DFT results

Pt₂Ge(10-10) [P-62m] on a TmTl(110) [Pm-3m] substrate
functional: r2SCAN+rVV10
interface separation energy: 3.22 J m-2
minimum interfacial distance: 2.68 angstrom
interfacial contact potential: 1.29 eV

TeS (space group P1)
functional: HSE06 + SOC
thermoelectric power of the undoped crystal at 600 K: 410 μV/K
thermoelectric power of the undoped crystal at 900 K: 320 μV/K

Sn₃LaKTe₅ (space group R3m), temperature: 600, bands: hse06, carriers: electrons, doping: 19
functional: phonons at Γ and the response to a field (r2SCAN+rVV10)
εs (AMSET input): 43.9
effective polar-optical-phonon (POP) energy: 16 meV

SnBaSi₃O₉ (space group P-6c2), electrons in the conduction band
functional: r2SCAN + SOC
thermopower S with 1e+18 carriers/cm³ at 300 K: -410 μV/K
thermopower S with 1e+19 carriers/cm³ at 300 K: -219 μV/K
thermopower S with 1e+20 carriers/cm³ at 300 K: -68 μV/K

LuCsS₂O₈ (space group P-3m1)
functional: SevenNet-0 (machine-learned potential)
lowest Γ-point phonon frequency excluding acoustic modes (imaginary reported as negative): -36.67 cm-1

LuKCs₂Cl₆ (space group Fm-3m)
functional: HSE06
calculated smallest valence-to-conduction band separation at the same k-point: 6.67 eV
calculated SOC-corrected band gap: 6.60 eV

Sr3GeO5 (space group P4/ncc), F on O's site, site 4c at 0.25 0.25 0.21, in the growth that favours it most
functional: r2SCAN with HSE06 band edges
formation energy (charge +1, Fermi level at VBM): -2.90 eV
formation energy (charge -1, Fermi level at VBM): 5.48 eV

Al₃Co₃Si (space group R-3m)
functional: r2SCAN
vt (polycrystal): 4.352 km s⁻¹
θD from elastic constants: 621.5 K

La₂Se₂S (space group Cmc2₁)
functional: r2SCAN+rVV10
calculated smallest valence-to-conduction band separation at the same k-point: 1.46 eV

cubic perovskite TlMnCl3 (space group Pm-3m)
functional: vdW-DF-cx
bulk modulus K: 39 GPa

HfSe3 (space group Cmcm)
functional: r2SCAN+rVV10
ΔEf: -1.17 eV atom⁻¹

Ca2MgWN4 (space group Pmn21)
functional: r2SCAN
powder d_eff: 2.39 pm/V
largest nonlinear optical coefficient d with fundamental and second harmonic polarised in the same direction: 2.95 pm/V
Miller coefficient: 0.048 pm/V